{"formula": "bcc Li(100)/tetragonal Ba₂Nb₅O₉(001) interface", "xc": "r2SCAN+rVV10", "interfacial work of separation [J/m2]": 1.93, "closest atomic contact across the interface [Å]": 1.89, "contact potential difference Φ(film) − Φ(substrate) [eV]": -0.0618}
{"formula": "NaCl-type ErAs(100)/cubic InAs(100) interface", "xc": "r2SCAN+rVV10", "remark": "this method failed a lab check: work of separation", "interfacial work of separation [J/m2]": 0.69}
{"formula": "P6/mmm BaAg5(10-10) on P-3m1 BaMg2P2(10-11)", "xc": "r2SCAN+rVV10", "remark": "this method failed a lab check: work of separation", "interfacial work of separation [J/m2]": 1.09}
{"formula": "tetragonal CdAs₂(100)/orthorhombic ScAlN₂(010) [wurtzite (10-10)] interface, lattice match 2", "xc": "r2SCAN+rVV10", "interfacial work of separation [J/m2]": 1.20, "closest atomic contact across the interface [Å]": 2.17, "interfacial dipole [eV]": 1.46}
{"formula": "Cmcm Hf3AlN(001) on P21/m Ir4Si5(100)", "xc": "r2SCAN+rVV10", "interfacial work of separation [J/m2]": 3.49, "closest atomic contact across the interface [Å]": 2.33, "contact potential difference Φ(film) − Φ(substrate) [eV]": -0.603}
{"formula": "orthorhombic Sr₂SnS₄(100)/cubic LaAlO₃(110) interface", "xc": "r2SCAN+rVV10", "interfacial work of separation [J/m2]": 0.76, "closest atomic contact across the interface [Å]": 2.44, "interfacial dipole [eV]": -1.78}
{"formula": "hexagonal CaP(101̄0)/monoclinic Nb₂O₅(100) interface", "xc": "r2SCAN+rVV10", "interfacial work of separation [J/m2]": 1.57, "closest atomic contact across the interface [Å]": 2.25, "interfacial dipole [eV]": -1.60}
{"formula": "TiN(001) on NiGe(111) (MnP structure)", "xc": "r2SCAN+rVV10", "interfacial work of separation [J/m2]": 1.42, "work of adhesion (lesser of the work of separation and twice the metal surface energy) [J/m2]": 1.42, "Young contact angle θY [°]": 102, "film–substrate separation [Å]": 1.95}
{"formula": "Ag(001)/YB₆(111) (calcium hexaboride type)", "xc": "r2SCAN+rVV10", "interfacial work of separation [J/m2]": 1.46, "work of adhesion (lesser of the work of separation and twice the metal surface energy) [J/m2]": 1.46, "Young contact angle θY [°]": 83, "film–substrate separation [Å]": 1.93}
{"formula": "hexagonal Co(101̄0)/hexagonal MnSb(101̄1) interface", "xc": "r2SCAN+rVV10", "interfacial work of separation [J/m2]": 3.25, "closest atomic contact across the interface [Å]": 2.39, "contact potential difference Φ(film) − Φ(substrate) [eV]": 1.34}
{"formula": "cubic K₂SiF₆(111)/hexagonal WSe₂(0001) interface", "xc": "r2SCAN+rVV10", "interfacial work of separation [J/m2]": 0.23, "closest atomic contact across the interface [Å]": 3.30, "interfacial dipole [eV]": -0.21}
{"formula": "orthorhombic Ge₂ON₂(110)/ferroelectric orthorhombic HfO₂(210) interface", "xc": "r2SCAN+rVV10", "interfacial work of separation [J/m2]": 2.18, "closest atomic contact across the interface [Å]": 1.76, "interfacial dipole [eV]": 0.07}
{"formula": "cubic TaC(100)/CaCu5-type YCo₅(112̄1) interface", "xc": "r2SCAN+rVV10", "interfacial work of separation [J/m2]": 3.45, "closest atomic contact across the interface [Å]": 1.89, "contact potential difference Φ(film) − Φ(substrate) [eV]": -0.38}
{"formula": "α-Al(100)/tetragonal ZrO₂(100) interface, lattice match 4", "xc": "r2SCAN+rVV10", "remark": "this method failed a lab check: work of separation", "interfacial work of separation [J/m2]": 1.15}
{"formula": "TiAl(101)/HfO₂(1̄11) (baddeleyite structure)", "xc": "r2SCAN+rVV10", "remark": "this method failed a lab check: a work of adhesion's change between two substrates", "interfacial work of separation [J/m2]": 1.54, "work of adhesion (lesser of the work of separation and twice the metal surface energy) [J/m2]": 1.54, "Young contact angle θY [°]": 104}
{"formula": "Pmn21 Cu2CdSiSe4(010) on Fm-3m CaF2(111)", "xc": "r2SCAN+rVV10", "interfacial work of separation [J/m2]": 0.31, "closest atomic contact across the interface [Å]": 2.34, "interfacial dipole [eV]": 0.52}
{"formula": "Pm-3m ScRh3(100) on Pnnm NiSb2(010)", "xc": "r2SCAN+rVV10", "interfacial work of separation [J/m2]": 3.20, "closest atomic contact across the interface [Å]": 2.52, "contact potential difference Φ(film) − Φ(substrate) [eV]": 0.22}
{"formula": "hexagonal HfB₂(112̄0)/cubic KZnF₃(100) interface, lattice match 2", "xc": "r2SCAN+rVV10", "remark": "this method failed a lab check: work of separation", "interfacial work of separation [J/m2]": 1.91}
{"formula": "rhombohedral BaTiO₃(112̄0)/monoclinic TiS₃(001) interface", "xc": "r2SCAN+rVV10", "interfacial work of separation [J/m2]": 0.328, "closest atomic contact across the interface [Å]": 2.79, "interfacial dipole [eV]": 0.00242}
{"formula": "Pm-3m LaPd3(110) on P21/m TiS3(001)", "xc": "r2SCAN+rVV10", "remark": "this method failed a lab check: work of separation", "interfacial work of separation [J/m2]": 1.75}
{"formula": "cubic K₂O(111)/tetragonal Sr₂TiO₄(001) interface, lattice match 2", "xc": "r2SCAN+rVV10", "interfacial work of separation [J/m2]": 0.522, "closest atomic contact across the interface [Å]": 2.52, "interfacial dipole [eV]": -0.946}
{"formula": "hexagonal Re(0001)/orthorhombic antiperovskite Sr₃SiO(100) interface", "xc": "r2SCAN+rVV10", "remark": "this method failed a lab check: work of separation", "interfacial work of separation [J/m2]": 1.69}
{"formula": "Pm-3m ZrRh3(111) on P63/mmc Ru(0001)", "xc": "r2SCAN+rVV10", "interfacial work of separation [J/m2]": 5.56, "closest atomic contact across the interface [Å]": 2.63, "contact potential difference Φ(film) − Φ(substrate) [eV]": -0.542}
{"formula": "InSe(0001) [P6̄m2]/cubic K₂SiF₆(111) interface", "xc": "r2SCAN+rVV10", "interfacial work of separation [J/m2]": 0.17, "closest atomic contact across the interface [Å]": 3.32, "interfacial dipole [eV]": 0.23}